Calculated properties

## Pd2La3B2N3 (space group I4/mmm)
r2SCAN results
per-atom electron population of the occupied La(5d) states: 1.6
occupied La 5d band centre relative to E_F: -2.96 eV
per-atom electron population of the occupied La(4f) states: 0.2
occupied La 4f band centre relative to E_F: -2.67 eV
per-atom electron population of the occupied Pd(4d) states: 9.1
occupied Pd 4d band centre relative to E_F: -3.96 eV

## Zn3Co2Zr2 (space group C2/m)
r2SCAN results
per-atom electron population of the occupied Zr(4d) states: 3.4
occupied Zr 4d band centre relative to E_F: -2.13 eV
per-atom electron population of the occupied Co(3d) states: 7.9
occupied Co 3d band centre relative to E_F: -2.19 eV
per-atom electron population of the occupied Zn(3d) states: 9.9
occupied Zn 3d band centre relative to E_F: -7.44 eV

## In3Fe2Hf3 (space group P-62m)
r2SCAN results
per-atom electron population of the occupied Hf(5d) states: 3.2
occupied Hf 5d band centre relative to E_F: -2.14 eV
per-atom electron population of the occupied Fe(3d) states: 6.8
occupied Fe 3d band centre relative to E_F: -2.12 eV
per-atom electron population of the occupied In(5s) states: 1.0
occupied In 5s band centre relative to E_F: -6.38 eV

## In2BiSbTe4 (space group P2/m)
r²SCAN+rVV10 results
per-atom electron population of the occupied In(5p) states: 1.4
per-atom electron population of the occupied Sb(5s) states: 1.9
occupied Sb 5s band centre relative to E_F: -9.39 eV
per-atom electron population of the occupied Sb(5p) states: 2.8
occupied Sb 5p band centre relative to E_F: -4.04 eV
per-atom electron population of the occupied Te(5s) states: 1.8